Simulation summary

With DFT-PBE, we obtain for AsGaInSb (#160) a conventional cell volume (hexagonal axes) of 357.8 Å³ and a number of formula units Z of 3.
With DFT (LDA), we obtain for F₆SrZn₂ (#12) a conventional cell volume of 248.8 Å³, a number of formula units Z of 2 and a volume per atom of 13.82 Å³.